Simulation summary

## Hf2ZrIrN in Cmcm
DFT (r2SCAN) results
E_hull: 8 meV atom⁻¹
cohesive energy per atom: 7.36 eV/atom
DOS at the Fermi level: 0.42 per eV per atom
bare electronic specific heat coefficient γ: 5.00 mJ/(mol K²)
mass density: 13.16 g/cc
formation energy with SOC: -1.304 eV/atom